Simulation summary

crystal & symmetry & method & remark & fractional change in magnetic moment per fractional change in volume & bulk modulus B [GPa] \\
\hline
Ti2CoIr & P4/mmm & r²SCAN & - & 1.36 & 203 \\
Co$_{11}$Tm$_3$B$_4$ & P6/mmm & r²SCAN & 4f moments left out & 1.32 & 186 \\
IrFeLa$_2$Si$_4$ & Amm2 & r²SCAN & - & 3.88 & 110 \\
Co$_9$Si$_4$B$_2$ & I$\bar{4}$2m & r²SCAN & - & 1.31 & 238 \\
Co$_5$NiMgO$_{12}$ & P1 & r²SCAN+U+rVV10 & - & 0.75 & 73.1 \\
ZnCr$_2$O$_9$P$_2$ & Pnma & r²SCAN+U & - & 0.03 & 76.2 \\
La$_5$Ge$_2$Sb$_2$ & Cmce & r²SCAN+rVV10 & - & -5.87 & 43.0 \\
SnMgLa$_{14}$ & P4/mmm & r²SCAN & - & 2.71 & 27.3 \\
Pt$_7$Ni$_4$ & P$\bar{1}$ & r²SCAN & - & 0.65 & 227 \\
RhNiCa$_2$Si$_2$ & P$\bar{4}$m2 & r²SCAN & - & 0.94 & 66.3 \\
MgBa$_3$ & P4/mmm & r²SCAN & - & 0.56 & 10.7 \\
Al$_2$Fe$_3$Nb & C2/m & r²SCAN & - & 2.53 & 123 \\